Computed values

1. Tl<sub>2</sub>ZnCl<sub>2</sub>F<sub>2</sub> [C2/m]: r2SCAN+rVV10 calculated smallest valence-to-conduction band separation at the same k-point 3.92 eV, calculated E<sub>g</sub> (with SOC) 3.68 eV
2. ordered Ga<sub>1.5</sub>Al<sub>0.5</sub>O<sub>3</sub> [R-3], point defect N<sub>O</sub>, Wyckoff site 18f, x = 0.0, y = 0.3, z = 0.38: r2SCAN with HSE06 band edges (remark: further charges may be stable) (0/-) thermodynamic transition level above the valence band edge 2.37 eV, (0/-) thermodynamic transition level below the conduction band edge 2.90 eV
3. ZrZnSn [P6<sub>3</sub>/mmc]: MACE-MPA-0 (machine-learned potential) (remark: doubtful: it relaxed to a cell whose proportions differ from the given one's by over 8%) average volume per atom 19.8 Å^3/atom
4. CsC<sub>2</sub>N<sub>7</sub>O<sub>6</sub> [P-1]: DFT (r2SCAN) 24 component of the elastic stiffness tensor in Voigt notation 0.1 GPa, 25 component of the elastic stiffness tensor in Voigt notation -0.4 GPa, 26 component of the elastic stiffness tensor in Voigt notation 0.5 GPa, 34 component of the elastic stiffness tensor in Voigt notation -0.5 GPa, 35 component of the elastic stiffness tensor in Voigt notation -0.1 GPa, 36 component of the elastic stiffness tensor in Voigt notation -0.9 GPa